Calculated properties

Ta2ReBe2 (P4/mbm) was studied in r²SCAN, where its unscreened intraband plasma energy equals 3.86 eV, its minimum principal-axis bare plasma energy ħω_p,min equals 3.07 eV, its lowest volume plasmon energy E_p equals 22.45 eV, its solar energy absorption of an opaque layer equals 45 %, its visible light transmittance of a 10 nm film equals 19 % and its width of the hyperbolic frequency range equals 0.00 eV.
Within r2SCAN+rVV10, TlAgSe₂ (P3̄1m, #162) is found to have a net spin moment of 0.00 μB per atom.
Pb₄Sn₂Sb₂O₁₃ (C222₁, #20) was studied in r²SCAN, where its net spin moment equals 0.00 μB per atom.
Within r2SCAN+U, CsK2VF6 (P21/c) is found to have an energy above hull (E_hull) of 46 meV atom⁻¹ and a theoretical density of 3.39 g cm⁻³.
Within GGA-PBEsol, TiV2 (I4/mmm) is found to have a shear modulus of 37 GPa and a Young's modulus (Y) of 104 GPa.
Within TM, HfRhCuSi₂ (I4̄m2, #119) is found to have a mean density of states in a window of roughly ±0.2 eV centred on E_F of 0.406 states/eV per atom.
the Al₂SbP(110) surface (I4̄2d, #122) (outermost layer Al, subsurface SbP) was studied in r2SCAN+rVV10, where its E_surf equals 0.92 J/m².
U2N3 (P-3m1) was studied in r²SCAN, where its electronic DOS at the Fermi energy equals 0.35 per eV per atom.
Within AM05, SbTlF₆ (R3̄, #148) is found to have a cell volume per atom of 20.7 Å³ per atom.
Sr₂CdTeO₆ (P2₁/c, #14) was studied in r2SCAN + SOC, where its hole-band spin splitting equals 0.00 meV, its valence-band linear Rashba/Dresselhaus spin-splitting coefficient equals 0.00 eV Å, its conduction-band spin splitting equals 0.00 meV and its linear spin-splitting coefficient of the conduction band equals 0.00 eV Å.
Within r2SCAN+rVV10 shifted to the HSE06 gap, SrPb2S3 (Immm) is found to have a computed onset–gap separation (E_onset − E_gap) of 0.18 eV, a photon energy hν at the 10 per micron onset of direct absorption of 2.41 eV, an α_dir(589 nm) of 0.56 per μm and a limiting efficiency of a 0.5-micrometre-thick solar cell based on the direct absorption spectrum of 17.8 %.
CoPt2Cu (P4/mmm) was studied in WC, where its net spin moment equals 0.65 μB per atom.
Within rVV10, vulcanite copper monotelluride (Pmmn, #59) (biaxial ε_∥ = +4.5%, (001) plane) is found to have a mean density of states in a window of roughly ±0.2 eV centred on E_F of 0.527 states/eV per atom, a mean Fermi speed of 5.200 10⁵ m/s and a half-trace of the in-plane stress tensor (compression negative) of 2.130 GPa.
Within r²SCAN, Hg₂As₂O₇ (P1̄, #2) is found to have a first-neighbor distance r(As–O) of 1.65 Å and a first-neighbor distance r(Hg–O) of 2.14 Å.
Within WC, Tl2CuNiCl6 (P-3m1) is found to have a net spin moment of 0.10 μB per atom.
Within HSE, monoclinic calcium carbide-III is found to have a computed band gap E_g of 3.54 eV.